Simulation summary

Q: What does PBEsol give for Al2BiLuO6 (space group R3, No. 146)?
A: The cell volume V (hexagonal axes, 30 atoms) is 320.5 Å³.

Task: estimate the PET-MAD-S 1.6 (machine-learned potential) result for VTiC2 (space group Pmmm, No. 47).
Answer: unit cell volume 40.75 Å³ and number of atoms in the cell 4

Task: estimate the MACE-MPA-0 (machine-learned potential) result for MgNi2O3 (space group Immm).
Answer: volume of the unit cell (Z = 2) 115.5 Å³

Q: What does r2SCAN+rVV10 give for TaLuO4 (space group C2/m, No. 12)?
A: The unit cell volume is 351.0 Å³ and the number of formula units Z is 4.

Q: What does r²SCAN give for ZnCo5Sc12 (space group Immm, No. 71)?
A: The cell volume V is 684.4 Å³, the number of atoms in the cell is 36 and the volume per atom is 19.01 Å³.

Task: estimate the r²SCAN result for Zr2SrBaO6 (space group Cmmm, No. 65).
Answer: cell volume V 289.4 Å³, number of atoms in the cell 20 and volume per atom 14.47 Å³

Q: What does r²SCAN give for TaLaBa2O6 (space group P2_1/c, No. 14)?
A: The cell volume (Z = 2) is 323.8 Å³.

Task: estimate the r²SCAN result for AuCaSrO2Cl (space group P2/m, No. 10).
Answer: conventional cell volume 246.2 Å³ and number of atoms in the cell 12

Task: estimate the PBEsol result for wurtzite BeS.
Answer: unit cell volume 56.65 Å³, number of formula units Z 2 and volume per atom 14.16 Å³

Task: estimate the LDA result for ZnBeSeTe (space group P3m1, No. 156).
Answer: unit-cell volume 85.57 Å³ and number of atoms in the cell 4

Task: estimate the MS-PBEl result for Mg2ZnCd2O5 (space group Imm2).
Answer: conventional cell volume (20 atoms) 277.3 Å³

Q: What does r²SCAN give for Re2Au7Al2Si2 (space group I4/mmm)?
A: The volume of the unit cell (26 atoms) is 407.2 Å³.